Simulation summary

- SnGe2(110) surface (space group Imma), 6.0 Å film, hydrogen-capped: hybrid DFT (HSE06) (remark: doubtful: it includes the strain energy of another functional's geometry) surface energy relative to the bulk and H2 molecules 0.341 J/m²